Calculated properties

According to r2SCAN+rVV10, Ba5Ru2O9Br2 (P63/mmc) has a unit cell volume of 772.2 Å³ and a number of atoms in the cell of 36.
At the SevenNet-0 (machine-learned potential) level, YB<sub>12</sub> (Fm-3m) shows a unit cell volume of 421.8 Å³ and a number of formula units Z of 4.
At the DFT (PBEsol) level, HfZr<sub>5</sub>Rh<sub>4</sub>Cu<sub>2</sub> (I4mm) shows a unit cell volume of 408.6 Å³ and a number of formula units Z of 2.
At the DFT (PBEsol) level, GePb<sub>8</sub>C (R3m) shows a unit cell volume (hexagonal axes, 30 atoms) of 1025 Å³ and a volume per atom of 34.17 Å³.